First-principles data

Compound	Symmetry	System	Method	Remark	Result
CaBi2Se4	R-3m	-	r2SCAN+rVV10	-	root-mean-square displacement of Ca along one axis at 0 K 0.052 Å; root-mean-square displacement of Bi along one axis at 0 K 0.037 Å; root-mean-square displacement of Se along one axis at 0 K 0.045 Å
1L-MoSi2N4 in contact with Cu(111)	-	-	r2SCAN+rVV10	-	work of adhesion W_adh for rigid separation 0.429 J m⁻²; monolayer–substrate separation 3.18 Å; contact work function 4.958 eV; vacuum-level shift ΔE_vac upon sheet adsorption -0.847 eV
BaNd2NiO5	No. 71	-	r2SCAN+U	-	specific heat capacity at constant volume cV (T = 298 K) 0.338 kJ/(kg K)
Te2S3Cl	No. 2	-	r2SCAN+rVV10	-	average atomic basin volume of tellurium from Bader analysis 26.2 Å3; average atomic basin volume of sulfur from Bader analysis 27.0 Å3; average atomic basin volume of chlorine from Bader analysis 28.5 Å3
BaZn2GaP	I4mm	-	r2SCAN	-	heat of formation -0.54 eV per atom
Ga2AlP2As	No. 44	-	PET-OMat-S (machine-learned potential)	without LO-TO splitting	highest Γ-point phonon frequency 417 cm-1
Cu2Al2Se3S	C2	-	r2SCAN	-	max. EO coefficient rij 0.71 pm/V
Cu5In	No. 65	-	HSE06	-	mean density of states in a window of roughly ±0.2 eV centred on EF 0.245 states/eV per atom
LaTiP2O8	No. 5	-	PBEsol+DMFT	-	largest lasting magnetic moment of any d shell in the paramagnetic regime 0.988 μ_B; highest instantaneous on-site magnetic moment of the d electrons 1.328 μ_B
PbTi3O7	No. 11	V(O), on the 2e position, fractional coordinates 0.83, 0.25, 0.94	r2SCAN with HSE06 band edges	further charges may be stable	ZPL (h⁺ capture at q = 0) 2.51 eV; Franck–Condon shift for hole capture at charge 0 0.61 eV; avg. phonon energy (h⁺ capture at q = 0) 45 meV; lower bound to the Huang-Rhys S factor for hole capture at a centre in charge state 0 13.5; classical hole capture barrier (q = 0) 1.48 eV; peak emission energy Eem for hole capture at charge 0 (if radiative) 1.90 eV
Cd4MgZnSe4Te2	No. 25	pressurized to 3 GPa	PBEsol	-	compression modulus 62 GPa
KSnSb	No. 186	temperature: 600, bands: hse06, carriers: electrons, doping: 19	perturbation theory (r2SCAN)	-	ion-clamped dielectric constant passed to AMSET 9.8
SbO(AsO4)	No. 19	Fe(Sb)	r2SCAN with HSE06 band edges	-	(+1/0) CTL above the VBM 0.86 eV; (+1/0) CTL below the CBM 3.10 eV; (0/−1) CTL above the VBM 2.35 eV; (0/−1) CTL below the CBM 1.62 eV; (−1/−2) CTL above the VBM 3.19 eV
KLu5S8	No. 12	-	r2SCAN+rVV10	-	calculated Eg 2.34 eV
RbS3	No. 14	migration of the rubidium vacancy, ion charge: 1, path: the easiest	HSE06 on a learned potential's paths	-	migration barrier 0.44 eV
CuMg2InS4	No. 121	electrons as charge carriers	r2SCAN+SOC	-	thermopower at 300 K for a doping level of 1e+18 cm⁻³ -308 μV/K; thermopower at 300 K for a doping level of 1e+19 cm⁻³ -133 μV/K; thermopower at 300 K for a doping level of 1e+20 cm⁻³ -37 μV/K